DFT results

Q: What does PBEsol give for Mo2Co3Al in #65?
A: The electronic DOS in a window of about ±0.2 eV centered on the Fermi energy is 0.805 states/eV per atom.

Q: What does r2SCAN give for the LiAuGe2Cl6 (01-12) surface in #148?
A: The E_surf is 0.04 J m-2.

Q: What does r2SCAN give for YFe4Ge2 in #136?
A: The volume is 15.2 Å³/atom.

Q: What does r2SCAN+rVV10 give for a-Hf25Mg10.4Sr3.1O57.9N3.7 (remark: a learned potential made the glass; this method failed its lab check; its conductivities tend to be low)?
A: The κAF at 600 K is 0.918 W/(m K).

Q: What does HSE06+D3 give for ZrTeS4 in #10 ([100], [010] shear strain component = +1.8%)?
A: The lowest zone-center optical phonon frequency (negative if imaginary) is -60.17 1/cm.

Q: What does r2SCAN+SOC give for Fr2AsCl5 in #107 (-0.75% biaxial strain parallel to (001))?
A: The volume is 36.6 Å³/atom.

Task: estimate the r2SCAN+U result for K5Np2F12 in #2.
Answer: saturation magnetization 0.24 T and spin polarisation at the Fermi level 100 %

Task: estimate the r2SCAN+SOC result for Cr3Ru in #123.
Answer: MAE/V -1.77 MJ/m³, MCA energy -0.19 meV per magnetic atom and spin part of the magnetisation 0.44 T

Task: estimate the HSE06 result for SrZn(CO3)2 in #148.
Answer: calculated band-gap energy 6.13 eV

Task: estimate the rVV10 result for Mg2GeZnO4 in Pmm2.
Answer: volume 11.6 Å³/atom

Task: estimate the r2SCAN result for Zn4B6O13 in #217.
Answer: √⟨u²⟩ per Cartesian component for Zn at 298 K 0.069 Å, √⟨u²⟩ per Cartesian component for B at 298 K 0.060 Å and √⟨u²⟩ per Cartesian component for O at 298 K 0.066 Å

Task: estimate the r2SCAN+rVV10 with HSE06 band edges result for Se vacancy in TlLaGeSe4 in Pbca (site 8c at 0.09 0.66 0.7, in the growth that favours it most) (remark: further charges may be stable).
Answer: defect formation energy at the valence band maximum (q = +2) 0.07 eV, defect formation energy at the valence band maximum (q = +1) 0.60 eV and defect formation energy at the valence band maximum (q = 0) 0.93 eV